Simulation summary

At the DFT-r2SCAN level, ordered Ba0.5Sr0.5Sn3 (R-3m) shows a spectral width of the hyperbolic regime of 0.00 eV and a mean imaginary dielectric constant ε₂ due to interband transitions at wavelengths of 800 to 2500 nm of 49. At the DFT-r2SCAN level, Au on La's site in amorphous La2O3 (mean over sites, Fermi level at the valence band's top, against fcc Au and double hcp La) (remark: the same calculation in HSE06 failed its lab check; a learned potential made the glass) shows a defect formation energy E_f in the +1 charge state of 7.93 eV, a defect formation energy E_f in the 0 charge state of 8.08 eV, a defect formation energy E_f in the -1 charge state of 9.50 eV and a defect formation energy E_f in the -2 charge state of 10.10 eV. According to r²SCAN+rVV10 and r²SCAN, KLaSiS4 (P2_1) has a 44 component of the elastic stiffness tensor in Voigt notation of 11.3 GPa, a 55 component of the elastic stiffness tensor in Voigt notation of 15.7 GPa, a 66 component of the elastic stiffness tensor in Voigt notation of 12.9 GPa, a 15 component of the elastic stiffness tensor in Voigt notation of -11.0 GPa, a 25 component of the elastic stiffness tensor in Voigt notation of 1.2 GPa and a 35 component of the elastic stiffness tensor in Voigt notation of -0.1 GPa. At the r²SCAN+rVV10 level, GdSb(100) on PbTe(100) shows a shortest film–substrate distance of 3.09 angstrom. At the r²SCAN+rVV10 level, InSb3S6 (Cmc2_1) shows an intralayer electron effective mass of 0.50 m_e, a density-of-states mass of conduction electrons of 1.5 m_e, an effective density of states in the conduction band at 300 K of 4.4e+19 cm⁻³, an energy difference between the first and second conduction bands of 0.21 eV, an effective mass of a hole (m*h) of 3.3 m_e and an effective mass of holes within the layers of 2.9 m_e. At the DFT-PBEsol level, a neutral vacant tin site in AgAu3Sn (C2/c) (30-atom supercell) shows an average outward displacement of the defect's nearest neighbors of -0.077 angstrom and a maximum host-atom displacement of 0.113 angstrom. At the DFT-r2SCAN level, Sc2ZrTe4 (C2/m) shows a mass per unit volume of 5.71 g cm⁻³, an E_compound − E_competing phases of 27 meV atom⁻¹, a cohesive energy of 4.55 eV atom⁻¹ and an electronic density of states at the Fermi level N(EF) of 0.22 per eV per atom. According to DFT-r2SCAN, a (100)-oriented surface of SrIr2Ge2 (I4/mmm) (t_film = 8.4 Å) has a density of electronic states g(E) within roughly 0.2 eV on either side of the Fermi level of 0.348 states/eV per atom. According to OFR2, Y3ZrO (Pm-3m) has an enthalpy of formation of -1.12 eV atom⁻¹. According to r²SCAN+U, Sr2Ni(SeO3)2Cl2 (P2_1/c) has a Pugh's ratio B/G of 2.08, a longitudinal sound velocity of 4.71 km/s, a shear sound velocity of 2.55 km/s, a mean acoustic wave velocity of 2.84 km/s, a Debye characteristic temperature of 334 K and a theoretical minimum κL of 0.85 W/(m·K). At the DFT-PBEsol level, NbPtGa (F-43m) shows an enthalpy of formation of -0.61 eV atom⁻¹. At the PBE0 level, P on Si's site next to a vacancy of Si in ZrSiO4 (I41/amd) (remark: the host may rearrange around P_Si–v_Si(+3); P_Si–v_Si(+3) has rearranged away from the named sites; the host may rearrange around P_Si–v_Si(+2); P_Si–v_Si can rearrange into a lower defect; a lower state of P_Si–v_Si(+2) may be missing; a lower state of P_Si–v_Si(+3) may be missing) shows a (3+/2+) defect level above the top of the valence band of 1.09 eV. According to r²SCAN+rVV10 with HSE06 band edges, CuInSe2(110) on an AgInS2(110) substrate, fit 2 (remark: not checked against measurements) has a VBO (CuInSe2 relative to AgInS2) of 0.62 eV and a CBO (CuInSe2 relative to AgInS2) of -0.09 eV. According to r²SCAN shifted to the HSE06 gap, NaRuF6 (R-3) has a lowest photon energy with direct absorption coefficient α_dir ≥ 1 μm⁻¹ of 3.88 eV, a calculated energy difference ΔE (absorption onset minus band gap) of 0.08 eV, a lowest photon energy with direct absorption coefficient α_dir ≥ 10 μm⁻¹ of 3.98 eV, a direct absorption coefficient at 589 nm of 0.00 per μm and a theoretical maximum power conversion efficiency of a 0.5 μm thick solar cell from direct absorption of 0.1 %. According to DFT-r2SCAN, Rb2KNbOF5 (I4mm) has an opposite-spin valence band edge below the VBM of 4.52 eV and an opposite-spin conduction band edge above the CBM of 0.09 eV. According to DFT-r2SCAN, La2NiPt4Sn3 (P-4m2) has a mean atomic volume of 21.6 Å³/atom. According to DFT-r2SCAN, Ti3Co2In3 (P-62m) has an enthalpy of formation of -0.28 eV atom⁻¹. According to PET-OMat-S (machine-learned potential), a (110)-oriented surface of Hf2MoRu (P4/mmm) (t_film = 11.4 Å) has a surface energy σ of 2.07 J m-2. At the DFT-r2SCAN level, LaYO3 (Cm) shows a compression modulus of 138 GPa. According to DFT-r2SCAN, MgZnGa (Amm2) has a shortest Zn–Ga distance of 2.57 angstrom and a shortest Mg–Ga distance of 2.83 angstrom. At the DFT-PBEsol level, Tb2NiRh2 (Cmce) shows a compression modulus of 128 GPa. At the r²SCAN+rVV10 level, Ba2GeBiAs (P21/m) shows an imaginary part of the dielectric constant due to interband transitions at 0.5 eV of 19, an imaginary part of the dielectric constant due to interband transitions at 0.75 eV of 14, an imaginary part of the dielectric constant due to interband transitions at 1 eV of 11, an imaginary part of the dielectric constant due to interband transitions at 1.25 eV of 8.5, an imaginary part of the dielectric constant due to interband transitions at 1.5 eV of 6.2 and an imaginary part of the dielectric constant due to interband transitions at 2 eV of 8.4. According to DFT-r2SCAN, NaSr3TaO6 (R-3c) (temp. 600 K) has a κ_lat (a axis) of 2.1 W/(m·K), a lattice thermal conductivity along [010] of 2.1 W/(m·K) and a κph ∥ c of 2.4 W/(m·K). At the r²SCAN+D3(BJ) level, Sr2YAgSe4 (P2/m) (at 2 GPa) shows an average high-frequency dielectric constant of 6.158 and a static refractive index n(0) averaged over directions of 2.481. According to DFT-r2SCAN, Y4CrGa12 (Im-3m) has a mean atomic volume of 18.8 Å³/atom. At the DFT-HSE06 level, Li2CaZnF6 (R3) shows a calculated minimum vertical gap between the valence and conduction bands of 8.27 eV and a bandgap calculated with spin–orbit coupling (SOC) of 8.18 eV. At the DFT-r2SCAN level, Zr3PdPt2In3 (P-62m) shows a Zr-4d N(EF) per eV per Zr atom of 0.50, a Pd-4d N(EF) per eV per Pd atom of 0.076, a Pt-5d N(EF) per eV per Pt atom of 0.16, an In-5s N(EF) per eV per In atom of 0.014 and an In-5p N(EF) per eV per In atom of 0.11. According to DFT-r2SCAN, Ba3Ga2SnO8 (P-3m1) has an elastic shear modulus of 56.0 GPa, an elastic modulus (E) of 143 GPa, a Poisson's ratio σ of 0.27, a mass per unit volume of 6.13 g cm⁻³, a bulk modulus (K) of 105 GPa and a universal elastic anisotropy index of 0.60. At the DFT-r2SCAN level, the (10-10) surface of BiTa7O19 (P-6c2) shows a surface energy σ of 1.13 J m-2. At the DFT-r2SCAN level, rocksalt TaC (Fm-3m) shows an elastic shear modulus of 232 GPa and an elastic modulus (E) of 567 GPa. As measured, it has a shear modulus of 220 GPa (B1, 300 K) and a Young's modulus of 537 GPa (face-centered cubic). According to DFT-r2SCAN, ScRuIrSi (F-43m) has a DOS at the Fermi level of 0.018 per eV per atom. At the DFT-r2SCAN level, ZnSb2O6 (P42/mnm) (at 600 K) shows a κ_lat (a axis) of 8.6 W/(m·K), a lattice thermal conductivity along [010] of 8.6 W/(m·K) and a κph ∥ c of 9.1 W/(m·K).